Computed values

Ni2InGa in Pmm2, spin-orbit: if heavy by phonons alone in r²SCAN, at 300 K → phonon contribution to the electrical resistivity at 300 K at the r2SCAN level, with any spin-orbit coupling (SOC) correction included 9.05 μΩ-cm, electron λ_mfp (300 K, r2SCAN, any SOC correction applied) 13.4 nm
SrAl3Si in I4mm, spin-orbit: if heavy by phonons alone in r²SCAN, at 300 K → phonon contribution to the electrical resistivity at 300 K at the r2SCAN level, with any spin-orbit coupling (SOC) correction included 20.87 μΩ-cm, electron λ_mfp (300 K, r2SCAN, any SOC correction applied) 8.0 nm
Hf3B3N in R-3m, spin-orbit: if heavy by the Boltzmann equation for a metal (on r²SCAN's electron-phonon coupling, with PBEsol's spin-orbit correction) → phonon contribution to the electrical resistivity at 300 K at the r2SCAN level, with any spin-orbit coupling (SOC) correction included 23.08 μΩ-cm, phonon-limited resistivity at 300 K along the most conductive direction (r2SCAN, with any spin-orbit correction) 21.11 μΩ-cm, ρ_max/ρ_min over directions (r2SCAN, SOC-corrected where applicable) 1.34, electron λ_mfp (300 K, r2SCAN, any SOC correction applied) 11.1 nm, Drude relaxation time at 300 K 16.7 fs, ρ(300 K) for 8 nm × 8 nm wire (r2SCAN, SOC-corrected where applicable) 46.3 μΩ-cm